With r2SCAN+U+rVV10, we obtain for Cs<sub>3</sub>Cr<sub>2</sub>Br<sub>7</sub> (space group #139) a ΔE<sub>hull</sub> of 19 meV/atom, an electronic DOS g(E<sub>F</sub>) of 0.21 per eV per atom, an unrenormalised electronic heat capacity coefficient of 6.0 mJ/(mol K²) and a mass density of 4.46 g cm⁻³.
Calculations on La<sub>5</sub>SnBi<sub>4</sub> (space group #87) with r2SCAN+rVV10 yield a ΔE<sub>hull</sub> of 59 meV/atom, an atomisation energy per atom of 4.65 eV/atom, an electronic DOS g(E<sub>F</sub>) of 0.49 per eV per atom, an unrenormalised electronic heat capacity coefficient of 11.6 mJ/(mol K²), a mass density of 7.59 g cm⁻³ and a DFT+SOC formation energy of -1.184 eV/atom.